## SrBiI (I4/mmm)
r2SCAN+rVV10 results
unit cell volume (12 atoms): 420.5 Å³

## GaAlS3 (Cm)
DFT (PBEsol) results
volume of the conventional unit cell: 375.4 Å³
number of atoms in the cell: 20

## Mg4NbS3O2 (Cm)
MACE-MPA-0 (machine-learned potential) results
unit cell volume (20 atoms): 300.9 Å³

## ScHfP2 (C2/m)
DFT (PBEsol) results
unit-cell volume: 141.3 Å³
number of atoms in the cell: 8
volume per atom: 17.66 Å³

## WV4 (I4/m)
r2SCAN meta-GGA results
volume of the conventional unit cell: 138.3 Å³
number of formula units Z: 2

## LaCu5 (F-43m)
DFT (PBEsol) results
cell volume (24 atoms): 355.0 Å³

## SrCdIn (Imm2)
DFT (PBEsol) results
volume of the conventional unit cell: 337.0 Å³
number of atoms in the cell: 12

## ZrMo2N3 (P4/mmm)
PET-OMat-S (machine-learned potential) results
unit cell volume: 130.4 Å³
number of formula units Z: 2

## ScAlIn2O6 (Cm)
DFT (PBEsol) results
volume of the conventional unit cell: 236.7 Å³
number of atoms in the cell: 20
volume per atom: 11.83 Å³

## uranium tetraboride (P4/mbm)
PET-OMat (a learned potential that was trained on PBE), at its own relaxed structure and not DFT's results
unit cell volume: 195.0 Å³
number of atoms in the cell: 20

## AuSiP2 (P-4m2)
r2SCAN meta-GGA results
cell volume (Z = 1): 77.80 Å³

## CdSiN2 (I-42d)
r2SCAN meta-GGA results
unit cell volume (Z = 4): 188.2 Å³

## GdIr2 (Fd-3m)
vdW-DF3-opt2 results
volume of the unit cell: 432.0 Å³
number of formula units Z: 8

## Na2LiLaI6 (R3)
r2SCAN+rVV10 results
cell volume V (hexagonal axes, Z = 3): 1132 Å³
volume per atom: 37.73 Å³

## ZrRuAu2 (P4/mmm)
DFT (PBEsol) results
unit cell volume (4 atoms): 66.04 Å³

## SiPt (Pm-3m)
r2SCAN meta-GGA results
unit cell volume: 28.46 Å³
number of atoms in the cell: 2

## wurtzite MgTe (P63mc)
PET-MAD-S 1.6 (machine-learned potential) results
cell volume (Z = 2): 135.3 Å³
volume per atom: 33.82 Å³

## Cs3InF4 (R3m)
HSE06 hybrid DFT results
unit cell volume (hexagonal axes, Z = 3): 656.6 Å³

## CdSiO3 (Cm)
MACE-MPA-0 (machine-learned potential) results
unit cell volume: 249.7 Å³
number of formula units Z: 4

## Cu2CdSiS4 (Pmn21)
SCAN results
volume of the unit cell (16 atoms): 303.7 Å³

## MnFe3 (Cmmm)
SevenNet-l3i5 (machine-learned potential) results
unit cell volume (Z = 2): 90.26 Å³

## Y2Ge3Te6 (C2/m)
r2SCAN+rVV10 results
conventional cell volume (22 atoms): 664.0 Å³

## ScInO3 (R-3)
r2SCAN meta-GGA results
cell volume (hexagonal axes): 366.3 Å³
number of formula units Z: 6
volume per atom: 12.21 Å³

## Pb2CdI6 (P-31m)
PET-OMAD-S+D3(BJ) (machine-learned potential) results
volume of the unit cell (Z = 1): 326.2 Å³
volume per atom: 36.25 Å³

## Cu3V2O8 (P-1)
r2SCAN meta-GGA results
cell volume V (Z = 1): 137.3 Å³

## thallium(I) chloride (Fm-3m)
HSE06 hybrid DFT results
volume of the unit cell (8 atoms): 276.2 Å³

## ordered Cd0.125Hg0.875Te (R3m)
MACE-MPA-0 (machine-learned potential) results
cell volume (hexagonal axes, 48 atoms): 1777 Å³

## B3 zinc(II) oxide
CHGNet 0.3.0 (machine-learned potential) results
cell volume V: 99.24 Å³
number of atoms in the cell: 8

## SrMoF6 (R-3)
DFT (PBEsol) results
unit-cell volume (hexagonal axes, 24 atoms): 492.6 Å³

## Zr2Nb7Pb (P4/mmm)
r2SCAN meta-GGA results
unit-cell volume: 195.6 Å³
number of formula units Z: 1
volume per atom: 19.56 Å³

## In2Ga5P5Sb2 (R3m)
DFT (PBEsol) results
unit cell volume (hexagonal axes, 42 atoms): 1004 Å³

## Nb2Mo5W (Immm)
HSE06 hybrid DFT results
unit-cell volume: 255.5 Å³
number of formula units Z: 2